Simulation summary

| formula | space group | system | method | remark | substitutional energy [eV] |
|---|---|---|---|---|---|
| HfTiSe3Te | P3m1, trigonal | Bi-on-Te substitution, 1 in every 4 substituted | DFT (LDA) | doubtful: it includes the strain energy of another functional's geometry | 1.1 |